First-principles data

[r²SCAN] monoclinic Mg2Zn2SSe3 in Cm: conventional cell volume (16 atoms) = 377.4 Å³
[PET-OMAD-S+D3(BJ) (machine-learned potential)] BeCd2SeTe2 in Imm2: unit cell volume = 321.3 Å³, number of formula units Z = 2
[PBEsol] tetragonal TaGeSi in P4/nmm: unit cell volume = 90.84 Å³, number of atoms in the cell = 6
[LDA] tetragonal carbon tet in I-42m: unit cell volume = 218.4 Å³, number of atoms in the cell = 10
[OFR2] tetragonal Ca2Ru2GaSi in P4mm: unit-cell volume (6 atoms) = 121.2 Å³
[SevenNet-0 (machine-learned potential)] tetragonal CsKSe in P4/nmm: cell volume V = 246.4 Å³, number of atoms in the cell = 6, volume per atom = 41.06 Å³
[r2SCAN+rVV10] tetragonal digallium pentatelluride in I4/m: volume of the conventional unit cell (Z = 2) = 439.6 Å³
[r²SCAN] rhombohedral ScIn4N5 in R3m: cell volume (hexagonal axes) = 444.9 Å³, number of formula units Z = 3
[r²SCAN] SrMoO4 in F-43m: cell volume V = 876.0 Å³, number of formula units Z = 4
[LDA] rhombohedral Ca2Pt3Cu in R-3m: volume of the conventional unit cell (hexagonal axes, 18 atoms) = 310.4 Å³, volume per atom = 17.24 Å³
[PBEsol] tetragonal ScAlN2 in P4/nmm: volume of the conventional unit cell = 79.20 Å³, number of formula units Z = 2
[r²SCAN] tetragonal La2Co3RuGe4 in P-4m2: cell volume V (Z = 1) = 176.6 Å³, volume per atom = 17.66 Å³
[PBEsol] D022 vanadium trialuminide in I4/mmm: cell volume (8 atoms) = 115.2 Å³
[r2SCAN+rVV10] monoclinic Sr3GdSb3 in Cc: cell volume V (28 atoms) = 931.6 Å³, volume per atom = 33.27 Å³
[r²SCAN] Cu3TaSe2STe in Cm: volume of the unit cell (16 atoms) = 370.1 Å³, volume per atom = 23.13 Å³
[r²SCAN] rhombohedral Mg3Pd4Bi in R-3m: volume of the unit cell (hexagonal axes) = 409.0 Å³, number of atoms in the cell = 24, volume per atom = 17.04 Å³
[HSEsol] orthorhombic InGaAl2P4 in Amm2: conventional cell volume (16 atoms) = 340.6 Å³, volume per atom = 21.29 Å³
[PBEsol] rhombohedral Sc2Y2GaP5 in R-3m: volume of the conventional unit cell (hexagonal axes, Z = 3) = 582.0 Å³
[revTPSS] trigonal HgAs2O6 in P-31m: volume of the unit cell = 106.3 Å³, number of formula units Z = 1
[PET-OMat-S (machine-learned potential)] rock-salt carborundum: cell volume = 66.91 Å³, number of formula units Z = 4
[PET-MAD-S 1.6 (machine-learned potential)] trigonal Zr2TiC3 in P-3m1: volume of the conventional unit cell = 73.11 Å³, number of formula units Z = 1, volume per atom = 12.18 Å³
[r²SCAN] monoclinic Y3PdSn3 in C2/m: unit cell volume (Z = 4) = 708.4 Å³, volume per atom = 25.30 Å³
[PBEsol] cubic Cs2NaIrCl6 in Fm-3m: volume of the unit cell (Z = 4) = 1065 Å³, volume per atom = 26.63 Å³
[r²SCAN] rhombohedral Sc2SeS in R-3m: unit-cell volume (hexagonal axes) = 228.1 Å³, number of atoms in the cell = 12